Calculated properties

Task: estimate the EAM (force field) result for Fe4Ni3Pt3Cu2 [I4/mmm].
Answer: unit-cell volume 282.4 Å³ and number of atoms in the cell 24

Q: What does r2SCAN meta-GGA give for CuN7Ti8 [P4332, no. 212]?
A: The unit cell volume is 646.4 Å³ and the number of formula units Z is 4.